Simulation summary

a-Al0.53Hf0.47Ox; r2SCAN+rVV10 (remark: a learned potential made the glass); vibrational entropy at 300 K 2.01 k_B per atom; zero-point energy 79.3 meV/atom
amorphous Zn65In14Ge13Si8 oxide; r2SCAN+rVV10 (remark: a learned potential made the glass); vibrational entropy at 300 K 2.61 k_B per atom; zero-point energy 66.1 meV/atom
a-Sc0.5Ta0.5Ox; r2SCAN+rVV10 (remark: a learned potential made the glass); vibrational entropy at 300 K 2.26 k_B per atom; zero-point energy 71.2 meV/atom
a-In0.71Sn0.18Al0.11Ox; r2SCAN+rVV10 (remark: a learned potential made the glass); vibrational entropy at 300 K 2.55 k_B per atom; zero-point energy 64.8 meV/atom